Cu3InO6 (space group Cmmm) / MACE-MPA-0 (machine-learned potential) / unit-cell volume (Z = 2) 217.4 Å³ / volume per atom 10.87 Å³
SnVS3Se (space group No. 6) / rVV10 / unit-cell volume (Z = 1) 132.1 Å³
Pb3SnTe4 (space group No. 123) / SevenNet-0 (machine-learned potential) / unit-cell volume 278.5 Å³ / number of atoms in the cell 8
HfTi2VO8 (space group No. 2) / PET-OMat-S (machine-learned potential) / unit-cell volume 133.3 Å³ / number of formula units Z 1
ReNbMo2S8 (space group No. 187) / PBE+D3(BJ) / unit-cell volume (Z = 1) 210.4 Å³ / volume per atom 17.53 Å³
CaAl2ZrO6 (space group No. 155) / SCAN / unit-cell volume (hexagonal axes) 293.1 Å³ / number of atoms in the cell 30
Nd5Tc2O12 (space group No. 12) / r²SCAN / unit-cell volume 550.2 Å³ / number of atoms in the cell 38
Ca2LaAgCu2O6 (space group No. 123) / r²SCAN / unit-cell volume (12 atoms) 155.3 Å³ / volume per atom 12.94 Å³
ZnSc2Au (space group Fm-3m) / r2SCAN+SOC / unit-cell volume (16 atoms) 301.7 Å³
Sc2HgB3 (space group No. 164) / r²SCAN / unit-cell volume (12 atoms) 155.6 Å³
K4Li2AsP (space group Amm2) / LDA / unit-cell volume 432.5 Å³ / number of formula units Z 2
BaAcGaSi3 (space group No. 156) / r²SCAN / unit-cell volume (Z = 1) 150.2 Å³
Ge4As2Te7 (space group No. 166) / r2SCAN+rVV10 / unit-cell volume (hexagonal axes) 1055 Å³ / number of atoms in the cell 39
HgCd3S2Se2 (space group No. 156) / SevenNet-0 (machine-learned potential) / unit-cell volume (8 atoms) 226.7 Å³ / volume per atom 28.34 Å³
Zr6Pd11 (space group No. 12) / r²SCAN / unit-cell volume 590.2 Å³ / number of atoms in the cell 34
CaFe6Ga6 (space group No. 71) / r²SCAN / unit-cell volume (Z = 2) 374.7 Å³
Y5PtIn2 (space group No. 55) / r²SCAN / unit-cell volume (Z = 2) 441.3 Å³
PdSeI2 (space group No. 2) / optB86b-vdW / unit-cell volume 233.9 Å³ / number of atoms in the cell 8 / volume per atom 29.24 Å³
HgZn2CdSSe3 (space group No. 8) / HSE06 / unit-cell volume 402.0 Å³ / number of atoms in the cell 16 / volume per atom 25.13 Å³
InFeO3 (space group No. 221) / PBE+U (remark: doubtful) / unit-cell volume (5 atoms) 57.25 Å³
hafnium(IV) nitride (space group No. 166) / LDA / unit-cell volume (hexagonal axes) 240.4 Å³ / number of formula units Z 3
HfV5N6 (space group P-6m2) / PBE / unit-cell volume (12 atoms) 109.7 Å³
Au2Ag6Bi (space group Immm) / HSE06 / unit-cell volume 342.8 Å³ / number of atoms in the cell 18
CeSi (space group Cmcm) / r²SCAN / unit-cell volume 387.8 Å³ / number of formula units Z 8
AuCu (space group No. 141) / PBEsol / unit-cell volume 114.6 Å³ / number of formula units Z 4
Cs2Cd2SbBi (space group No. 99) / TM / unit-cell volume 218.3 Å³ / number of atoms in the cell 6
Y4SnGeSe2 (space group No. 119) / r2SCAN+rVV10 / unit-cell volume 413.3 Å³ / number of formula units Z 2 / volume per atom 25.83 Å³
Pb2ZnHgTe4 (space group No. 10) / PET-OMAD-S (machine-learned potential) / unit-cell volume 230.6 Å³ / number of formula units Z 1
Li8RhO6 (space group No. 185) / MACE-MPA-0 (machine-learned potential) / unit-cell volume 292.9 Å³ / number of formula units Z 2
Sc4Zn3CuSn4 (space group Imm2) / PET-OMAD-S (machine-learned potential) / unit-cell volume 454.8 Å³ / number of formula units Z 2
δ′-dititanium nitride / LDA / unit-cell volume (12 atoms) 144.5 Å³
B2 cesium auride / LDA / unit-cell volume 64.08 Å³ / number of formula units Z 1